Simulation summary

Within r2SCAN+rVV10, Ga2CuAsTe2 [I-4m2] (300 K) is found to have a phonon thermal conductivity in the a direction inside one 100 nm grain of 7.8 W m-1 K-1, a b-axis lattice thermal conductivity of a single 100 nm grain of 7.8 W m-1 K-1 and a κL ∥ c (within one 100 nm grain) of 3.8 W m-1 K-1.

W2GdRbO8 [C2/c] (300 K) was studied in r2SCAN, where its phonon thermal conductivity in the a direction inside one 100 nm grain equals 2.2 W m-1 K-1, its b-axis lattice thermal conductivity of a single 100 nm grain equals 1.8 W m-1 K-1 and its κL ∥ c (within one 100 nm grain) equals 2.9 W m-1 K-1.

Within r2SCAN+rVV10, BaSr5S6 [C2/m] (at 600 K) is found to have a phonon thermal conductivity in the a direction inside one 100 nm grain of 2.1 W m-1 K-1, a b-axis lattice thermal conductivity of a single 100 nm grain of 2.0 W m-1 K-1 and a κL ∥ c (within one 100 nm grain) of 2.2 W m-1 K-1.

GeNb2O6 [Cc] (300 K) was studied in r2SCAN, where its phonon thermal conductivity in the a direction inside one 100 nm grain equals 2.3 W m-1 K-1, its b-axis lattice thermal conductivity of a single 100 nm grain equals 2.9 W m-1 K-1 and its κL ∥ c (within one 100 nm grain) equals 3.8 W m-1 K-1.

Within r2SCAN, IrAuS2 [P63/mmc] (300 K) is found to have a phonon thermal conductivity in the a direction inside one 100 nm grain of 15 W m-1 K-1, a b-axis lattice thermal conductivity of a single 100 nm grain of 15 W m-1 K-1 and a κL ∥ c (within one 100 nm grain) of 17 W m-1 K-1.

Within r2SCAN+U, inverse spinel CuFe2O4 [Imma] (at 300 K) is found to have a phonon thermal conductivity in the a direction inside one 100 nm grain of 9.1 W m-1 K-1, a b-axis lattice thermal conductivity of a single 100 nm grain of 11 W m-1 K-1 and a κL ∥ c (within one 100 nm grain) of 5.4 W m-1 K-1.

V3GaCoSe8 [R3m] (300 K) was studied in r2SCAN, where its phonon thermal conductivity in the a direction inside one 100 nm grain equals 3.1 W m-1 K-1, its b-axis lattice thermal conductivity of a single 100 nm grain equals 3.1 W m-1 K-1 and its κL ∥ c (within one 100 nm grain) equals 2.3 W m-1 K-1.

Within r2SCAN, Cs2NaAsO4 [P21/m] (at 300 K) is found to have a phonon thermal conductivity in the a direction inside one 100 nm grain of 0.73 W m-1 K-1, a b-axis lattice thermal conductivity of a single 100 nm grain of 0.80 W m-1 K-1 and a κL ∥ c (within one 100 nm grain) of 0.64 W m-1 K-1.

Fe2MgSr4O6S2 [P-4m2] (300 K) was studied in r2SCAN, where its phonon thermal conductivity in the a direction inside one 100 nm grain equals 4.4 W m-1 K-1, its b-axis lattice thermal conductivity of a single 100 nm grain equals 4.4 W m-1 K-1 and its κL ∥ c (within one 100 nm grain) equals 1.4 W m-1 K-1.

AuPS2 [Pm] (at 600 K) was studied in r2SCAN+rVV10, where its phonon thermal conductivity in the a direction inside one 100 nm grain equals 3.6 W m-1 K-1, its b-axis lattice thermal conductivity of a single 100 nm grain equals 7.1 W m-1 K-1 and its κL ∥ c (within one 100 nm grain) equals 0.94 W m-1 K-1.

Within r2SCAN, trirutile MgSb2O6 (600 K) is found to have a phonon thermal conductivity in the a direction inside one 100 nm grain of 7.8 W m-1 K-1, a b-axis lattice thermal conductivity of a single 100 nm grain of 7.8 W m-1 K-1 and a κL ∥ c (within one 100 nm grain) of 8.1 W m-1 K-1.

ZrPbSr2O6 [P21/c] (600 K) was studied in r2SCAN, where its phonon thermal conductivity in the a direction inside one 100 nm grain equals 1.9 W m-1 K-1, its b-axis lattice thermal conductivity of a single 100 nm grain equals 1.8 W m-1 K-1 and its κL ∥ c (within one 100 nm grain) equals 1.9 W m-1 K-1.

ScSbTe3 [Pnma] (at 300 K) was studied in r2SCAN+rVV10, where its phonon thermal conductivity in the a direction inside one 100 nm grain equals 0.53 W m-1 K-1, its b-axis lattice thermal conductivity of a single 100 nm grain equals 1.7 W m-1 K-1 and its κL ∥ c (within one 100 nm grain) equals 0.29 W m-1 K-1.

Within r2SCAN+U, Mn3CrO8 [P63mc] (at 600 K) is found to have a phonon thermal conductivity in the a direction inside one 100 nm grain of 6.7 W m-1 K-1, a b-axis lattice thermal conductivity of a single 100 nm grain of 6.7 W m-1 K-1 and a κL ∥ c (within one 100 nm grain) of 5.5 W m-1 K-1.

Within r2SCAN+rVV10, ZnCa2Sb2 [Ibam] (300 K) is found to have a phonon thermal conductivity in the a direction inside one 100 nm grain of 1.2 W m-1 K-1, a b-axis lattice thermal conductivity of a single 100 nm grain of 1.0 W m-1 K-1 and a κL ∥ c (within one 100 nm grain) of 1.5 W m-1 K-1.

Within r2SCAN+rVV10, In6Se7 [P21/m] (at 300 K) is found to have a phonon thermal conductivity in the a direction inside one 100 nm grain of 0.45 W m-1 K-1, a b-axis lattice thermal conductivity of a single 100 nm grain of 0.79 W m-1 K-1 and a κL ∥ c (within one 100 nm grain) of 0.35 W m-1 K-1.